DFT results

amorphous boron-carbon-nitrogen (55 at.% B, 28 at.% C and 17 at.% N, 2.530 g/cc) / r2SCAN+rVV10 (remark: a learned potential made the glass) / vibrational entropy at 300 K: 0.758 k_B per atom / E_ZPE: 140 meV atom⁻¹
a-(Al₀.₇₇La₀.₂₃)₂O₃ / r2SCAN+rVV10 (remark: a learned potential made the glass) / vibrational entropy at 300 K: 1.97 k_B per atom / E_ZPE: 81.9 meV atom⁻¹
amorphous Si59Na33B8 oxide / r2SCAN+rVV10 (remark: a learned potential made the glass) / vibrational entropy at 300 K: 2.06 k_B per atom / E_ZPE: 94.1 meV atom⁻¹
amorphous iron-zirconium-boron alloy (66 at.% Fe, 18 at.% Zr and 16 at.% B) / r2SCAN (remark: a learned potential made the glass) / vibrational entropy at 300 K: 3.34 k_B per atom / E_ZPE: 43.2 meV atom⁻¹
a-Ta-Al-Hf-O (cation ratio Ta:Al:Hf = 65:27:8) / r2SCAN+rVV10 (remark: a learned potential made the glass) / vibrational entropy at 300 K: 2.26 k_B per atom / E_ZPE: 76.0 meV atom⁻¹
amorphous arsenic-tellurium-selenium (42 at.% As, 23 at.% Te and 35 at.% Se) / r2SCAN+rVV10 (remark: a learned potential made the glass) / vibrational entropy at 300 K: 5.26 k_B per atom / E_ZPE: 24.0 meV atom⁻¹
amorphous Sb27Ge8Se57Te8 / r2SCAN+rVV10 (remark: a learned potential made the glass) / vibrational entropy at 300 K: 5.33 k_B per atom / E_ZPE: 23.1 meV atom⁻¹
amorphous tungsten-zirconium alloy (71 at.% W and 29 at.% Zr) / r2SCAN (remark: a learned potential made the glass; some cells are partly ordered) / vibrational entropy at 300 K: 4.61 k_B per atom / E_ZPE: 25.4 meV atom⁻¹
amorphous zirconium-titanium-molybdenum-silicon alloy (45 at.% Zr, 20 at.% Ti, 6 at.% Mo and 29 at.% Si) / r2SCAN (remark: a learned potential made the glass) / vibrational entropy at 300 K: 3.64 k_B per atom / E_ZPE: 37.2 meV atom⁻¹
amorphous Si82Zn18 oxide / r2SCAN+rVV10 (remark: a learned potential made the glass) / vibrational entropy at 300 K: 1.89 k_B per atom / E_ZPE: 98.7 meV atom⁻¹
a-Si₃₀Al₁₂.₂O₁₆.₈N₄₁ / r2SCAN+rVV10 (remark: a learned potential made the glass) / vibrational entropy at 300 K: 1.34 k_B per atom / E_ZPE: 106 meV atom⁻¹
a-In-Ga-W-O (cation ratio In:Ga:W = 50:31:19) / r2SCAN+rVV10 (remark: a learned potential made the glass) / vibrational entropy at 300 K: 2.57 k_B per atom / E_ZPE: 67.4 meV atom⁻¹
amorphous Al40Ta37Zr18Si5 oxide / r2SCAN+rVV10 (remark: a learned potential made the glass) / vibrational entropy at 300 K: 2.07 k_B per atom / E_ZPE: 79.6 meV atom⁻¹
a-Si-Al-O (cation ratio Si:Al = 59:41) / r2SCAN+rVV10 (remark: a learned potential made the glass) / vibrational entropy at 300 K: 1.71 k_B per atom / E_ZPE: 99.4 meV atom⁻¹
amorphous iron-cobalt-phosphorus alloy (78 at.% Fe, 12 at.% Co and 10 at.% P) / r2SCAN (remark: a learned potential made the glass; some cells are partly ordered) / vibrational entropy at 300 K: 3.48 k_B per atom / E_ZPE: 38.2 meV atom⁻¹
amorphous Sb36Ge14Te50 / r2SCAN+rVV10 (remark: a learned potential made the glass) / vibrational entropy at 300 K: 5.88 k_B per atom / E_ZPE: 18.2 meV atom⁻¹
amorphous Ti₃TaZr alloy / r2SCAN (remark: a learned potential made the glass; some cells are partly ordered) / vibrational entropy at 300 K: 4.31 k_B per atom / E_ZPE: 29.1 meV atom⁻¹
amorphous germanium-selenium (11 at.% Ge and 89 at.% Se) / r2SCAN+rVV10 (remark: a learned potential made the glass) / vibrational entropy at 300 K: 5.20 k_B per atom / E_ZPE: 25.8 meV atom⁻¹
amorphous Ge37Sn13Te29Se21 / r2SCAN+rVV10 (remark: a learned potential made the glass) / vibrational entropy at 300 K: 5.38 k_B per atom / E_ZPE: 21.9 meV atom⁻¹
amorphous Sb25Ge10Se55S10 / r2SCAN+rVV10 (remark: a learned potential made the glass) / vibrational entropy at 300 K: 5.04 k_B per atom / E_ZPE: 26.1 meV atom⁻¹
a-SiN₀.₁₁₁ (2.528 g/cc) / r2SCAN+rVV10 (remark: a learned potential made the glass) / vibrational entropy at 300 K: 2.30 k_B per atom / E_ZPE: 67.0 meV atom⁻¹
a-C:H (5 at.% H, 3.254 g/cc) / r2SCAN+rVV10 (remark: a learned potential made the glass; the glass is under strong stress) / vibrational entropy at 300 K: 0.376 k_B per atom / E_ZPE: 185 meV atom⁻¹
amorphous Hf54Y38Al8 oxynitride with 19% N / r2SCAN+rVV10 (remark: a learned potential made the glass) / vibrational entropy at 300 K: 2.49 k_B per atom / E_ZPE: 66.0 meV atom⁻¹
amorphous germanium-tellurium-selenium (33 at.% Ge, 47 at.% Te and 20 at.% Se) / r2SCAN+rVV10 (remark: a learned potential made the glass) / vibrational entropy at 300 K: 5.39 k_B per atom / E_ZPE: 22.8 meV atom⁻¹
amorphous titanium-tungsten-cobalt-molybdenum alloy (61 at.% Ti, 18 at.% W, 15 at.% Co and 6 at.% Mo) / r2SCAN (remark: a learned potential made the glass; some cells are partly ordered) / vibrational entropy at 300 K: 3.97 k_B per atom / E_ZPE: 32.4 meV atom⁻¹
a-Ge₃SbSe₆ / r2SCAN+rVV10 (remark: a learned potential made the glass) / vibrational entropy at 300 K: 4.96 k_B per atom / E_ZPE: 26.1 meV atom⁻¹
amorphous Hf57Al43 oxynitride with 22% N / r2SCAN+rVV10 (remark: a learned potential made the glass) / vibrational entropy at 300 K: 2.12 k_B per atom / E_ZPE: 76.9 meV atom⁻¹
amorphous iron-zirconium-boron alloy (76 at.% Fe, 8 at.% Zr and 16 at.% B) / r2SCAN (remark: a learned potential made the glass) / vibrational entropy at 300 K: 3.21 k_B per atom / E_ZPE: 45.7 meV atom⁻¹
amorphous Ta69Ga26Bi5 oxide / r2SCAN+rVV10 (remark: a learned potential made the glass) / vibrational entropy at 300 K: 2.47 k_B per atom / E_ZPE: 71.0 meV atom⁻¹
amorphous Zn67In20Ga13 oxide / r2SCAN+rVV10 (remark: a learned potential made the glass) / vibrational entropy at 300 K: 2.78 k_B per atom / E_ZPE: 59.5 meV atom⁻¹
a-Ta-La-Si-O (cation ratio Ta:La:Si = 74:19:7) / r2SCAN+rVV10 (remark: a learned potential made the glass) / vibrational entropy at 300 K: 2.50 k_B per atom / E_ZPE: 71.2 meV atom⁻¹
a-Si₃N₂OH₄ (2.102 g/cc) / r2SCAN+rVV10 (remark: a learned potential made the glass) / vibrational entropy at 300 K: 1.23 k_B per atom / E_ZPE: 156 meV atom⁻¹